Computed values

Mn6FeGaN2 (Fm-3m) by DFT-PBEsol → unit cell volume 396.4 Å³, number of formula units Z 4
HfTi₂O₆ (C2/m, No. 12) by DFT-r2SCAN → unit cell volume 206.1 Å³, number of atoms in the cell 18, volume per atom 11.45 Å³